Simulation summary

crystal & symmetry & theory & remark & result \\
\hline
NaCdPb$_{2}$ & I4/mmm & LDA & - & unit cell volume (16 atoms) 403.2 Å³ \\
Hf6InGa & P4/mmm & r²SCAN & - & cell volume V 165.1 Å³; number of atoms in the cell 8 \\
SnTeSe & Cm & GGA-PBEsol & - & cell volume (24 atoms) 692.8 Å³; volume per atom 28.87 Å³ \\
NaSnP & P6$_{3}$mc & rev-vdW-DF2 & - & cell volume (6 atoms) 157.5 Å³ \\
K$_{2}$NpO$_{4}$ & I4/mmm & r2SCAN+rVV10 & - & volume of the unit cell 239.8 Å³; number of formula units Z 2 \\
LaPt$_{2}$Si$_{2}$ & I4/mmm & GGA-PBEsol & - & cell volume (10 atoms) 178.9 Å³ \\
NiCuAl2 & P3m1 & SCAN & - & cell volume 52.24 Å³; number of atoms in the cell 4 \\
La2PTe & Pmmn & HSE & - & unit cell volume (8 atoms) 244.7 Å³ \\
hexagonal close-packed wolfram & - & vdW-DF2 & - & unit cell volume (2 atoms) 35.02 Å³ \\
Ga$_{2}$Al$_{2}$AsP$_{2}$Sb & Cmm2 & HISS & - & conventional cell volume 363.5 Å³; number of formula units Z 2 \\
AuAgF$_{6}$ & P-3 & SevenNet-l3i5+D3(BJ) (machine-learned potential) & doubtful: it relaxed to a cell whose proportions differ from the given one's by over 8% & cell volume (Z = 3) 364.2 Å³; volume per atom 15.18 Å³ \\
Li$_{2}$MnAs$_{2}$O$_{7}$ & C2/c & PBE+U & - & cell volume 710.9 Å³; number of formula units Z 4 \\
TbPt3Ge4 & C2/m & r²SCAN & - & volume of the unit cell (Z = 4) 574.1 Å³ \\
ordered Sc$_{2}$In$_{0.5}$Al$_{0.5}$ & P-6m2 & r²SCAN & - & unit cell volume (6 atoms) 133.0 Å³ \\
KAg$_{2}$F$_{4}$ & C2/c & r²SCAN & - & unit-cell volume 455.6 Å³; number of atoms in the cell 28 \\
Ni$_{2}$CdIn$_{2}$ & P-3m1 & r²SCAN & - & cell volume (Z = 1) 87.40 Å³ \\